Simulation summary

Mg2Ti3O8 (space group P63mc), interstitial Ga; r2SCAN, against HSE06's band edges; ionization energy of the deepest defect level, measured from the nearer band edge 0.84 eV
ordered Hf0.5Zr0.5O2 (space group P2_1/c), Ca at the Hf position; r2SCAN, against HSE06's band edges; ionization energy of the deepest defect level, measured from the nearer band edge 0.90 eV
ordered RuSe0.5S1.5 (space group P2_1), As at the Se position; a hydrogen-like model (on r2SCAN's band mass) (remark: a hydrogen-like estimate); ionization energy of the deepest defect level, measured from the nearer band edge 0.08 eV; dopant acceptor level above the VBM 0.08 eV